Simulation summary

In2CuSb (Amm2, orthorhombic) by HSE06 hybrid DFT (remark: doubtful) → density of states N(E) averaged over approximately E_F ± 0.2 eV 0.249 states/eV per atom